formula	space group	case	method	remark	result
KMoBr6	R-3m	-	MS0	-	magnetic moment 0.12 μB per atom
La₂MgGeO₆(022̄1) surface	R3̄	-	r2SCAN+rVV10	-	E_surf 1.70 J/m²
Ti₄AlC₂Se	P6̄m2	-	DFT-r2SCAN	-	second-order elastic constant C11 326 GPa; second-order elastic constant C12 69.9 GPa; second-order elastic constant C13 75.1 GPa; second-order elastic constant C33 302 GPa; second-order elastic constant C44 128 GPa
Li2PO2N	Cmc21	-	DFT-r2SCAN	-	√⟨u_a²⟩ of O at 298 K 0.077 angstrom; b-axis RMS displacement of O at 298 K 0.081 angstrom; rms vibrational amplitude of oxygen in the c direction at 298 K 0.085 angstrom; √⟨u_a²⟩ of N at 298 K 0.093 angstrom; b-axis RMS displacement of N at 298 K 0.067 angstrom; rms vibrational amplitude of nitrogen in the c direction at 298 K 0.059 angstrom
Sr₃Ta₂O₂N₄	I4/mmm	-	DFT-r2SCAN	-	reflectance at 450 nm 28 %; reflectance at 550 nm 23 %; reflectance at 633 nm 23 %; reflectance at 650 nm 23 %
Pt₃Cd	R3̄m	-	DFT-PBEsol	-	mean atomic volume 15.7 Å^3/atom
ordered Mg₀.₅Zn₀.₅Ga	Pnma	-	DFT-r2SCAN	-	ρλ along the worst axis 26.6 ×10⁻¹⁶ Ω m²
Sr₂Cu	Pnma	substitutional La on the Sr site (site 1 of 2), substituted fraction x = 1/16	DFT-PBEsol	-	density of electronic states g(E) within roughly 0.4 eV on either side of the Fermi level 0.914 states/eV per atom
CeCoAl	C2/m	-	DFT-r2SCAN	metallic, and in good metals electrons carry most of the heat	K/G 1.86; longitudinal speed of sound 4.70 km/s; transverse speed of sound 2.63 km/s; average acoustic velocity 2.93 km/s; characteristic Debye temperature Θ 330 K; glass limit of κ_lat 0.79 W/(m·K)
zircon-type TbAsO₄	-	holes	r2SCAN + spin-orbit coupling	-	absolute Seebeck coefficient S(T = 900 K) at doping level N = 1e+18 cm⁻³ 876 uV/K; absolute Seebeck coefficient S(T = 900 K) at doping level N = 1e+19 cm⁻³ 678 uV/K; absolute Seebeck coefficient S(T = 900 K) at doping level N = 1e+20 cm⁻³ 480 uV/K; absolute Seebeck coefficient S(T = 900 K) at doping level N = 1e+21 cm⁻³ 282 uV/K
Pb₃Te₂Br₂	C2/m	-	DFT-PBEsol	-	bulk modulus B 14 GPa
Mg3ZnIn2	Ibam	-	DFT-r2SCAN	-	absorptive part of the interband relative permittivity at 3 eV 9.3; absorptive part of the interband relative permittivity at 5 eV 1.7
TiPt₄S₃Se₇	P3m1	substitutional I on the S site (site 1 of 3), substituted fraction x = 1/9	rev-vdW-DF2	doubtful: it includes the strain energy of another functional's geometry	substitutional energy 0.84 eV
ordered CsBr₀.₂₅Cl₀.₇₅	Pm3̄m	-	r2SCAN+rVV10	-	ΔE_f -2.22 eV/atom
NiRu6Al	P4/mmm	on the lattice of NiCu6Al	DFT-PBEsol	-	bulk modulus B 513 GPa
In3GaN4	Cm	-	DFT-r2SCAN	-	average Bader charge of In 1.55 e; average Bader charge of Ga 1.63 e; average Bader charge of N -1.57 e